Task: estimate the r2SCAN meta-GGA result for ScZrTc2 (#225).
Answer: volumetric mass density 8.01 g/cc, energy above the convex hull of competing phases 109 meV/atom, cohesive energy (E_coh) 5.78 eV atom⁻¹ and DOS(E_F) 0.95 per eV per atom

Q: What does r2SCAN+rVV10 give for infinite-layer CaCuO2?
A: The volumetric mass density is 4.90 g/cc, the energy above the convex hull of competing phases is 7 meV/atom and the cohesive energy (E_coh) is 5.07 eV atom⁻¹.

Task: estimate the DFT (PBEsol) result for Zr2NH (P3m1).
Answer: volumetric mass density 6.68 g/cc and DOS(E_F) 0.21 per eV per atom

Q: What does r2SCAN+rVV10 give for Tl2SBr6 (#225)?
A: The volumetric mass density is 5.84 g/cc, the energy above the convex hull of competing phases is 68 meV/atom and the cohesive energy (E_coh) is 2.30 eV atom⁻¹.

Task: estimate the r2SCAN meta-GGA result for Sr2BC2N2(CN) (#1).
Answer: volumetric mass density 2.80 g/cc, energy above the convex hull of competing phases 437 meV/atom and cohesive energy (E_coh) 5.65 eV atom⁻¹

Q: What does r2SCAN+rVV10 give for RbBi2CuTe4 (Cmcm)?
A: The volumetric mass density is 6.67 g/cc, the energy above the convex hull of competing phases is 41 meV/atom and the cohesive energy (E_coh) is 2.93 eV atom⁻¹.

Task: estimate the r2SCAN meta-GGA result for Hf2Co7 (Fmmm).
Answer: volumetric mass density 11.06 g/cc, energy above the convex hull of competing phases 23 meV/atom, cohesive energy (E_coh) 5.29 eV atom⁻¹ and DOS(E_F) 0.93 per eV per atom

Q: What does r2SCAN meta-GGA give for KCu5S3 (#63)?
A: The volumetric mass density is 4.64 g/cc, the energy above the convex hull of competing phases is 39 meV/atom and the cohesive energy (E_coh) is 3.68 eV atom⁻¹.

Q: What does r2SCAN meta-GGA give for BaMo2O5(SeO3)2 (#36)?
A: The volumetric mass density is 4.43 g/cc, the energy above the convex hull of competing phases is -11 meV/atom and the cohesive energy (E_coh) is 4.94 eV atom⁻¹.

Task: estimate the LAK result for LiSrSb (#194).
Answer: volumetric mass density 4.12 g/cc

Task: estimate the DFT (PBE) result for manganese diazide (#164).
Answer: volumetric mass density 2.21 g/cc, energy above the convex hull of competing phases 580 meV/atom and cohesive energy (E_coh) 4.59 eV atom⁻¹

Task: estimate the DFT (PBE) result for iron monosilicide (#221).
Answer: volumetric mass density 6.64 g/cc, cohesive energy (E_coh) 5.22 eV atom⁻¹ and DOS(E_F) 0.18 per eV per atom
Experiment gives FeSi (P213) a density of 6.1 g/cm³.

Q: What does optB86b-vdW give for PaAg2 (#166)?
A: The volumetric mass density is 12.13 g/cc, the energy above the convex hull of competing phases is 117 meV/atom and the DOS(E_F) is 1.53 per eV per atom.

Q: What does r2SCAN meta-GGA give for Hf2SnO6 (#13)?
A: The volumetric mass density is 9.24 g/cc and the cohesive energy (E_coh) is 6.78 eV atom⁻¹.

Q: What does r2SCAN+rVV10 give for Y4Mn5Ga3 (#12)?
A: The volumetric mass density is 5.98 g/cc, the cohesive energy (E_coh) is 4.01 eV atom⁻¹ and the DOS(E_F) is 0.67 per eV per atom.

Q: What does r2SCAN meta-GGA give for thallic fluoride (#167)?
A: The volumetric mass density is 6.92 g/cc, the energy above the convex hull of competing phases is 36 meV/atom and the cohesive energy (E_coh) is 3.15 eV atom⁻¹.
As measured, TlF3 (orthorhombic, Pnma) has a density of 8.65 g/cm³.

Task: estimate the DFT (PBE) result for NdPdSi (P63/mmc).
Answer: volumetric mass density 7.12 g/cc, energy above the convex hull of competing phases 34 meV/atom and DOS(E_F) 0.83 per eV per atom

Task: estimate the r2SCAN meta-GGA result for CsGdCl4 (P-1).
Answer: volumetric mass density 3.80 g/cc, energy above the convex hull of competing phases 18 meV/atom and cohesive energy (E_coh) 4.19 eV atom⁻¹

Task: estimate the r2SCAN+rVV10 result for IrReAs2Te2 (#4).
Answer: volumetric mass density 10.71 g/cc, energy above the convex hull of competing phases 184 meV/atom and cohesive energy (E_coh) 4.63 eV atom⁻¹

Q: What does r2SCAN+rVV10 give for Pb2AlCl7 (#31)?
A: The volumetric mass density is 4.02 g/cc and the cohesive energy (E_coh) is 3.51 eV atom⁻¹.

Q: What does r2SCAN meta-GGA give for ThAu2Hg (#59)?
A: The volumetric mass density is 15.22 g/cc, the energy above the convex hull of competing phases is -17 meV/atom, the cohesive energy (E_coh) is 3.91 eV atom⁻¹ and the DOS(E_F) is 0.46 per eV per atom.

Q: What does r2SCAN+U+rVV10 give for ZnFeF5 (C2/c)?
A: The volumetric mass density is 4.19 g/cc and the energy above the convex hull of competing phases is 58 meV/atom.

Q: What does r2SCAN+rVV10 give for Np3Te4 (#220)?
A: The volumetric mass density is 9.63 g/cc, the energy above the convex hull of competing phases is -28 meV/atom, the cohesive energy (E_coh) is 4.89 eV atom⁻¹ and the DOS(E_F) is 0.56 per eV per atom.

Q: What does r2SCAN meta-GGA give for BaIrCd2 (#63)?
A: The volumetric mass density is 8.87 g/cc, the cohesive energy (E_coh) is 3.06 eV atom⁻¹ and the DOS(E_F) is 0.57 per eV per atom.